compound, space group, theory, remark, result
Cr3MoFe2, Amm2, r2SCAN, doubtful, volume of the conventional unit cell (Z = 2) 153.4 Å³
calcite CaCO3, R-3c, MS0, -, volume of the conventional unit cell (hexagonal axes) 375.1 Å³; number of atoms in the cell 30; volume per atom 12.50 Å³
Gd3Co2Zn, P4/mmm, PBEsol, doubtful, volume of the conventional unit cell 116.9 Å³; number of formula units Z 1; volume per atom 19.49 Å³
Sr2Rh, Fm-3m, PBEsol, -, volume of the conventional unit cell 372.6 Å³; number of formula units Z 4; volume per atom 31.05 Å³